Simulation summary

PET-OMat-S (machine-learned potential) predicts that orthorhombic Ti3NbAlCo [Amm2] has a unit cell volume of 376.3 Å³ and a number of atoms in the cell of 24. EAM (force field) gives tetragonal Pd4Au3Al [I4/mmm] (remark: doubtful: it relaxed to a cell whose proportions differ from the given one's by over 8%) a volume of the conventional unit cell (Z = 2) of 252.8 Å³. DFT-PBEsol gives trigonal GaAl3N2As2 [P3m1] a conventional cell volume of 129.7 Å³, a number of formula units Z of 1 and a volume per atom of 16.22 Å³. DFT-r2SCAN predicts that orthorhombic Na2CuAlAs2 [Ibam] has a cell volume of 469.2 Å³, a number of atoms in the cell of 24 and a volume per atom of 19.55 Å³. DFT-r2SCAN gives orthorhombic SbTaO4 [Cmc21] a volume of the conventional unit cell (24 atoms) of 330.6 Å³. DFT-PBE gives rhombohedral HfZrNi2Sn2 [R3m] a conventional cell volume (hexagonal axes) of 345.9 Å³, a number of atoms in the cell of 18 and a volume per atom of 19.22 Å³. DFT-r2SCAN gives rhombohedral Fr3(B12H12)Cl [R-3m] a unit-cell volume (hexagonal axes) of 1153 Å³ and a number of atoms in the cell of 84. PBEsol, at 300 K with vibrations, on the crystal relaxed again in that predicts that Be2SiO4 [R-3] has a unit cell volume (hexagonal axes, Z = 18) of 1128 Å³.